First-principles data

Formula  Space group  Theory  Result
Ca$_{2}$IrSn$_{2}$  C2/m, monoclinic  DFT-r2SCAN  energy above hull 2 meV/atom; cohesive energy 4.25 eV/atom; states at Fermi level 0.53 per eV per atom; unenhanced Sommerfeld coefficient 6.30 mJ/(mol K²); density 6.66 g/cm³; formation energy with spin-orbit coupling -0.683 eV/atom
Pt$_{7}$Si$_{2}$Ti  I4/mmm, tetragonal  DFT-r2SCAN  energy above hull 9 meV/atom; cohesive energy 6.23 eV/atom; states at Fermi level 0.25 per eV per atom; unenhanced Sommerfeld coefficient 5.9 mJ/(mol K²); density 15.97 g/cm³; formation energy with spin-orbit coupling -0.817 eV/atom
CaCu$_{4}$Rh$_{2}$  I4/mmm, tetragonal  DFT-r2SCAN  energy above hull 80 meV/atom; cohesive energy 4.19 eV/atom; states at Fermi level 0.52 per eV per atom; unenhanced Sommerfeld coefficient 8.61 mJ/(mol K²); density 8.14 g/cm³
Al$_{5}$Pd  I4/mcm, tetragonal  DFT-r2SCAN  energy above hull 30 meV/atom; cohesive energy 3.98 eV/atom; states at Fermi level 0.20 per eV per atom; unenhanced Sommerfeld coefficient 2.82 mJ/(mol K²); density 3.98 g/cm³
Al$_{5}$NiPd$_{4}$  P4/mmm, tetragonal  DFT-r2SCAN  energy above hull 37 meV/atom; cohesive energy 4.74 eV/atom; states at Fermi level 0.31 per eV per atom; unenhanced Sommerfeld coefficient 7.4 mJ/(mol K²); density 7.49 g/cm³
Al$_{2}$AuSc  Cmcm, orthorhombic  DFT-r2SCAN  energy above hull 5 meV/atom; cohesive energy 4.33 eV/atom; states at Fermi level 0.32 per eV per atom; unenhanced Sommerfeld coefficient 2.96 mJ/(mol K²); density 6.90 g/cm³; formation energy with spin-orbit coupling -0.697 eV/atom
Sc4O5  I4/m  DFT-r2SCAN  energy above hull 89 meV/atom; cohesive energy 6.85 eV/atom; states at Fermi level 0.33 per eV per atom; unenhanced Sommerfeld coefficient 6.93 mJ/(mol K²); density 4.13 g/cm³
In$_{3}$MoNi$_{12}$  P4/mmm, tetragonal  DFT-r2SCAN  energy above hull 43 meV/atom; cohesive energy 4.35 eV/atom; states at Fermi level 0.47 per eV per atom; unenhanced Sommerfeld coefficient 17.9 mJ/(mol K²); density 9.63 g/cm³
Au$_{2}$Ca$_{5}$Ga  I4/mcm, tetragonal  DFT-r2SCAN  energy above hull 0.0 meV/atom; cohesive energy 3.14 eV/atom; states at Fermi level 0.55 per eV per atom; unenhanced Sommerfeld coefficient 10.40 mJ/(mol K²); density 4.88 g/cm³; formation energy with spin-orbit coupling -0.634 eV/atom
RuPtGaAl  F-43m  DFT-r2SCAN  energy above hull 66 meV/atom; cohesive energy 5.32 eV/atom; states at Fermi level 0.32 per eV per atom; unenhanced Sommerfeld coefficient 3.00 mJ/(mol K²); density 11.87 g/cm³; formation energy with spin-orbit coupling -0.700 eV/atom
Au$_{11}$Mg  Cmmm, orthorhombic  DFT-r2SCAN  energy above hull 3 meV/atom; cohesive energy 3.42 eV/atom; states at Fermi level 0.28 per eV per atom; unenhanced Sommerfeld coefficient 7.9 mJ/(mol K²); density 17.38 g/cm³; formation energy with spin-orbit coupling -0.139 eV/atom
Al$_{2}$CuMnRh$_{2}$Ti$_{2}$  P$\bar{4}$m2, tetragonal  DFT-r2SCAN  energy above hull 0.0 meV/atom; cohesive energy 5.02 eV/atom; states at Fermi level 0.31 per eV per atom; unenhanced Sommerfeld coefficient 5.76 mJ/(mol K²); density 7.30 g/cm³
Br$_{6}$NaRe  C2/m, monoclinic  r2SCAN+rVV10  energy above hull 45 meV/atom; cohesive energy 2.92 eV/atom; states at Fermi level 0.46 per eV per atom; unenhanced Sommerfeld coefficient 8.72 mJ/(mol K²); density 4.90 g/cm³; formation energy with spin-orbit coupling -0.669 eV/atom
Ag3Au  Pmmn  DFT-r2SCAN  energy above hull 8 meV/atom; cohesive energy 3.06 eV/atom; states at Fermi level 0.26 per eV per atom; unenhanced Sommerfeld coefficient 2.48 mJ/(mol K²); density 12.43 g/cm³; formation energy with spin-orbit coupling -0.049 eV/atom
Al$_{4}$Au$_{3}$PtSr$_{2}$  P$\bar{4}$m2, tetragonal  DFT-r2SCAN  energy above hull 38 meV/atom; cohesive energy 4.16 eV/atom; states at Fermi level 0.47 per eV per atom; unenhanced Sommerfeld coefficient 11.1 mJ/(mol K²); density 8.51 g/cm³; formation energy with spin-orbit coupling -0.788 eV/atom
SrRh2Al3  Cmcm  DFT-r2SCAN  energy above hull 41 meV/atom; cohesive energy 4.73 eV/atom; states at Fermi level 0.36 per eV per atom; unenhanced Sommerfeld coefficient 5.04 mJ/(mol K²); density 5.48 g/cm³
As$_{2}$CoMo  P6$_{3}$/mmc, hexagonal  DFT-r2SCAN  energy above hull 11 meV/atom; cohesive energy 4.28 eV/atom; states at Fermi level 0.39 per eV per atom; unenhanced Sommerfeld coefficient 3.72 mJ/(mol K²); density 8.52 g/cm³
Ca$_{2}$IrNi$_{3}$Sn$_{4}$  P$\bar{4}$m2, tetragonal  DFT-r2SCAN  energy above hull 47 meV/atom; cohesive energy 4.25 eV/atom; states at Fermi level 0.45 per eV per atom; unenhanced Sommerfeld coefficient 10.5 mJ/(mol K²); density 7.66 g/cm³; formation energy with spin-orbit coupling -0.415 eV/atom
Hf$_{2}$InNTi  P4/mmm, tetragonal  DFT-r2SCAN  energy above hull 75 meV/atom; cohesive energy 5.82 eV/atom; states at Fermi level 0.32 per eV per atom; unenhanced Sommerfeld coefficient 3.75 mJ/(mol K²); density 10.63 g/cm³; formation energy with spin-orbit coupling -0.903 eV/atom
SmMn7O12  Im-3  r2SCAN+U  energy above hull 27 meV/atom; states at Fermi level 0.15 per eV per atom; unenhanced Sommerfeld coefficient 7.0 mJ/(mol K²); density 5.84 g/cm³; net moment without 4f moments 28.00 μB per formula unit
Cr$_{3}$Cu$_{2}$S$_{8}$Sn  R$\bar{3}$m, rhombohedral  DFT-r2SCAN  energy above hull 6 meV/atom; cohesive energy 4.02 eV/atom; states at Fermi level 0.38 per eV per atom; unenhanced Sommerfeld coefficient 12.6 mJ/(mol K²); density 4.34 g/cm³; formation energy with spin-orbit coupling -0.799 eV/atom
Ni$_{3}$PdSb$_{4}$Sr$_{2}$  P$\bar{4}$m2, tetragonal  DFT-r2SCAN  energy above hull 4 meV/atom; cohesive energy 3.82 eV/atom; states at Fermi level 0.56 per eV per atom; unenhanced Sommerfeld coefficient 13.1 mJ/(mol K²); density 7.37 g/cm³; formation energy with spin-orbit coupling -0.634 eV/atom
Ga$_{2}$Hf$_{2}$Zr  P4/mbm, tetragonal  DFT-r2SCAN  energy above hull 38 meV/atom; cohesive energy 5.35 eV/atom; states at Fermi level 0.69 per eV per atom; unenhanced Sommerfeld coefficient 8.20 mJ/(mol K²); density 10.05 g/cm³; formation energy with spin-orbit coupling -0.531 eV/atom
Cu$_{4}$Pd$_{3}$Pt$_{2}$  C2/m, monoclinic  DFT-r2SCAN  energy above hull 20 meV/atom; cohesive energy 4.48 eV/atom; states at Fermi level 0.61 per eV per atom; unenhanced Sommerfeld coefficient 12.87 mJ/(mol K²); density 13.1 g/cm³; formation energy with spin-orbit coupling -0.115 eV/atom